Calculated properties

| formula | space group | system | method | remark | result | measured |
|---|---|---|---|---|---|---|
| B$_{2}$BaO$_{5}$Sr | P1 | - | r2SCAN+D4 | doubtful | hole conductivity effective mass (directional harmonic mean) 3.854 m₀ | - |
| ordered Ba$_{0.8}$Sr$_{0.2}$Te | R$\bar{3}$m | - | DFT-PBEsol | - | hole conductivity effective mass (directional harmonic mean) 0.360 m₀ | - |
| Al$_{2}$Ga$_{2}$P$_{3}$Sb | Cm | - | DFT-r2SCAN | - | hole conductivity effective mass (directional harmonic mean) 0.242 m₀; Voigt–Reuss–Hill shear modulus 47.65 GPa; Hill Young's modulus E$_{H}$ 118.8 GPa; Hill-averaged Poisson ratio 0.246; Vickers hardness (empirical model) 7.195 GPa | - |
| BiO$_{4}$Sc | Cmmm | P = 4 GPa | GLLB-SC | - | hole conductivity effective mass (directional harmonic mean) 1.868 m₀ | - |
| KLiNb2S6 | R3 | - | DFT-PBEsol | - | hole conductivity effective mass (directional harmonic mean) 0.651 m₀ | - |
| Co4Sb3AsS4 | P1 | - | MS1 | doubtful | hole conductivity effective mass (directional harmonic mean) 0.432 m₀ | - |
| alpha-cristobalite germania | - | +2.4% isotropic strain within the (100) plane | DFT-PBEsol | - | hole conductivity effective mass (directional harmonic mean) 2.950 m₀; ΔE vs. the undeformed cell 1.724 meV/atom; direction-averaged in-plane stress σ$_{ip}$ (positive for tension) 1.087 GPa | - |
| NaBa2Sr2B3N6 | Fmmm | on the lattice of NaSr2Pb2B3N6 | revTPSS | - | hole conductivity effective mass (directional harmonic mean) 0.731 m₀ | - |
| Ba$_2$Ac$_2$O$_4$IBr | Amm2, No. 38 | - | BEEF-vdW | doubtful | hole conductivity effective mass (directional harmonic mean) 2.081 m₀ | - |
| Bi$_{3}$NbO$_{7}$ | C222$_{1}$ | - | TM | doubtful | hole conductivity effective mass (directional harmonic mean) 1.203 m₀ | - |
| Hf2SiGeO8 | Cmmm | - | DFT-r2SCAN | - | hole conductivity effective mass (directional harmonic mean) 1.688 m₀; Voigt–Reuss–Hill shear modulus 135.8 GPa; Hill Young's modulus E$_{H}$ 346.2 GPa; Hill-averaged Poisson ratio 0.275; polycrystalline longitudinal elastic wave velocity v$_{l}$ 7.519 km/s | - |
| C$_{14}$H$_{12}$O$_{8}$S$_{4}$ | P$\bar{1}$ | -0.5% strain applied along the [001] axis | r2SCAN+D4 | - | hole conductivity effective mass (directional harmonic mean) 2.226 m₀ | - |
| CuAu-ordered copper gallium disulfide | P$\bar{4}$m2 | - | DFT-PBEsol | - | hole conductivity effective mass (directional harmonic mean) 0.300 m₀; Voigt–Reuss–Hill shear modulus 37.08 GPa; Hill Young's modulus E$_{H}$ 97.51 GPa; single-crystal elastic constant C11 147.6 GPa; single-crystal elastic constant C12 43.86 GPa; single-crystal elastic constant C13 72.15 GPa | CuGaS2 (chalcopyrite, I-42d): hole mass = 0.69 m_e |
| anatase TiO2 | I41/amd | +1.5% shear strain between [001] and [110] | GFN1-xTB (tight binding) | doubtful | hole conductivity effective mass (directional harmonic mean) 1.212 m₀ | unstrained TiO2 (anatase, I41/amd): hole mass = 0.8 m_e |
| Cd$_{3}$MgSe$_{7}$Zn$_{3}$ | R3m | - | PBEsol+D3(BJ) | - | hole conductivity effective mass (directional harmonic mean) 0.250 m₀ | - |
| ordered Ba$_{0.5}$Sr$_{0.5}$Cl$_{2}$ | P4/mmm | periodic 1/1 multilayer | TASK | doubtful | hole conductivity effective mass (directional harmonic mean) 1.282 m₀ | - |
| BaCa$_{4}$Se$_{2}$Te$_{3}$ | Cm | biaxially strained by +2.4% in the (010) plane, cell otherwise fixed | DFT-PBEsol | - | hole conductivity effective mass (directional harmonic mean) 0.365 m₀; ΔE vs. the undeformed cell 10.21 meV/atom; direction-averaged in-plane stress σ$_{ip}$ (positive for tension) 2.101 GPa | - |
| Br$_{2}$Ca$_{2}$HgO$_{2}$ | C2/m | - | MS2 | - | hole conductivity effective mass (directional harmonic mean) 1.165 m₀ | - |
| CsCaBiBr6 | P-31m | - | WC | - | hole conductivity effective mass (directional harmonic mean) 1.826 m₀ | - |
| ordered Mg$_{0.75}$Zn$_{0.25}$Se | R$\bar{3}$m | - | DFT-r2SCAN | - | hole conductivity effective mass (directional harmonic mean) 0.610 m₀ | - |
| lithium carbodiimide | I4/mmm | -0.5% isotropic strain within the (001) plane | DFT-r2SCAN | - | hole conductivity effective mass (directional harmonic mean) 1.150 m₀; ΔE vs. the undeformed cell 0.213 meV/atom; direction-averaged in-plane stress σ$_{ip}$ (positive for tension) -0.354 GPa | - |
| CaZnSi2N4 | I-4 | - | GLLB-SC | doubtful | hole conductivity effective mass (directional harmonic mean) 3.761 m₀ | - |
| indium(III) phosphide | - | - | DFT-PBEsol | - | hole conductivity effective mass (directional harmonic mean) 0.116 m₀ | hole mass = 0.6 m_e (zincblende) |
| AsF$_{4}$K | C2 | - | DFT-r2SCAN | doubtful | hole conductivity effective mass (directional harmonic mean) 6.527 m₀ | - |